DFT results

Formula; Space group; Method; Valence spin splitting [meV]; Conduction spin splitting [meV]
Cu4TiSe4; I-42m; r2SCAN + spin-orbit coupling; 48; 3
K3Na4Si3(BF4)F18; Imm2; r2SCAN + spin-orbit coupling; 0.00; 0.00